rutile tin dioxide, at 10 GPa | LDA | conduction-band effective mass 0.23 m₀ [experiment: SnO2 (P42/mnm) at ambient pressure: electron mass 0.3 m_e (density-of-states)]
cubic CaSiO3 perovskite in Pm-3m, -1.5% biaxial strain in the (001) plane | TPSS | conduction-band effective mass 0.41 m₀
NaTaO2 in P6_3/mmc | PBEsol | conduction-band effective mass 2.86 m₀
Na2Al2Se3S in C2 | r²SCAN+rVV10 | conduction-band effective mass 0.26 m₀